* HfCrC (No. 129): r2SCAN volume of the conventional unit cell (Z = 2) 78.24 Å³, volume per atom 13.04 Å³
* CoNiBe2 (No. 225): PBE unit cell volume (Z = 4) 140.0 Å³
* YNbF6 (No. 6): r2SCAN unit cell volume (Z = 10) 1167 Å³
* CoCuBe4 (No. 216): r2SCAN cell volume (24 atoms) 205.9 Å³, volume per atom 8.580 Å³
* NbWSe2Te2 (No. 156): rev-vdW-DF2 unit cell volume 146.7 Å³, number of formula units Z 1, volume per atom 24.45 Å³
* BaZnTiSe4 (P4/nbm): r2SCAN+rVV10 conventional cell volume (14 atoms) 407.1 Å³
* La2AuAl7 (No. 99): vdW-DF-C09 cell volume V (10 atoms) 208.7 Å³
* SiSeS (No. 14): HSE06+D3 volume of the conventional unit cell (Z = 4) 286.2 Å³, volume per atom 23.85 Å³